Computed values

Compound; Symmetry; Theory; Cell volume [Å³]; Number of atoms in the cell
Fe₆GaSi; P4/mmm; MACE-MPA-0 (machine-learned potential); 94.03; 8